Compound, Space group, Case, observed, Functional, Remark, Result
ZnBe3Te4, P-43m, -, -, r2SCAN shifted to the HSE06 gap + spin-orbit coupling, -, "static refractive index n(0) 2.63; electronic part of the relative permittivity (εel) 6.89; refractive index at 589 nm 2.79; E_onset (direct absorption, α = 1/μm) 3.31 eV; theoretical excess of the optical onset over the energy gap 0.89 eV; E_onset (direct absorption, α = 10/μm) 4.03 eV"
MnGeTe3, R-3, "isolated sheet, 1 layer", -, HSE06, -, magnetic moment per atom 0.8 μ_B/atom
LaPt4Zn, P-6m2, -, -, PBEsol, -, lowest optical phonon frequency at Γ (imaginary shown as negative) 30.06 cm⁻¹
LaNi2AsN, Cmcm, -, -, r2SCAN, -, rms displacement of La along the a axis at 298 K 0.068 Å; √⟨u_b²⟩ of La at 298 K 0.067 Å; r.m.s. amplitude of thermal vibration of La along the c-axis at T = 298 K 0.068 Å; rms displacement of Ni along the a axis at 298 K 0.083 Å; √⟨u_b²⟩ of Ni at 298 K 0.075 Å; r.m.s. amplitude of thermal vibration of Ni along the c-axis at T = 298 K 0.076 Å
MgS, F-43m, -, "MgS (rock-salt, Fm-3m): electronic permittivity 5.11", r2SCAN, -, ion-clamped dielectric constant (r²SCAN) 3.76
SrCaAu, I4mm, -, -, r2SCAN, -, gold 5d occupation number per atom 9.9; occupied Au 5d band center relative to the Fermi level -4.67 eV
ordered Sr0.75Ca0.25Se, Cmmm, -, -, r2SCAN+rVV10, -, rms displacement of Se along the a axis at 298 K 0.094 Å; √⟨u_b²⟩ of Se at 298 K 0.095 Å; r.m.s. amplitude of thermal vibration of Se along the c-axis at T = 298 K 0.094 Å
CsRbNaI3, P21/m, -, -, r2SCAN+rVV10, -, EFG tensor eigenvalue Vzz for Cs 2.42 ×10²¹ V/m²; asymmetry parameter η of the Cs EFG tensor 0.18; Cs NQCC (absolute value) 0.201 MHz; max. NQR freq. (Cs) 0.043 MHz; EFG tensor eigenvalue Vzz for Rb -1.39 ×10²¹ V/m²; asymmetry parameter η of the Rb EFG tensor 0.10
Sc2TiNi3, Immm, -, -, r2SCAN, -, spectral position of the reflectivity minimum 520 nm; R_min at the reflectivity dip 46 %
ordered Ga0.75Al0.25P, I-42m, positive charge carriers (holes), -, HSE06 + spin-orbit coupling, -, absolute Seebeck coefficient S(T = 900 K) at doping level N = 1e+18 cm⁻³ 691 μV/K; absolute Seebeck coefficient S(T = 900 K) at doping level N = 1e+19 cm⁻³ 493 μV/K; absolute Seebeck coefficient S(T = 900 K) at doping level N = 1e+20 cm⁻³ 298 μV/K; absolute Seebeck coefficient S(T = 900 K) at doping level N = 1e+21 cm⁻³ 124 μV/K
Li5ReN4, Pmmn, negative charge carriers (e⁻), -, r2SCAN + spin-orbit coupling, -, absolute Seebeck coefficient S(T = 300 K) at doping level N = 1e+18 cm⁻³ -596 μV/K; absolute Seebeck coefficient S(T = 300 K) at doping level N = 1e+19 cm⁻³ -398 μV/K; absolute Seebeck coefficient S(T = 300 K) at doping level N = 1e+20 cm⁻³ -208 μV/K; absolute Seebeck coefficient S(T = 300 K) at doping level N = 1e+21 cm⁻³ -68 μV/K
HgCo2S4, Fd-3m, -, -, r2SCAN + spin-orbit coupling, -, ΔSO 0.13 eV; spin splitting of the valence band 0.00 meV; linear-in-k valence-band spin-splitting parameter 0.00 eV Å; spin splitting ΔCB 0.00 meV; conduction-band spin-splitting coefficient α 0.00 eV Å
La2Pt2IBr, C2/m, -, -, r2SCAN+D3(BJ), -, ΔEf -1.7 eV/atom
Li3Sb, Fm-3m, -, -, r2SCAN, -, max. polar LO freq. 342 cm⁻¹
SrMnS2, Cmcm, -, -, r2SCAN + spin-orbit coupling, -, MAE 0.021 meV per magnetic atom
Cu2AgSn6, C2/m, on the lattice of Au2AgSn6, -, PBEsol, "doubtful: the k-mesh, or the interpolation on it, may be too coarse", DOS within ~0.2 eV of EF 0.414 states/eV per atom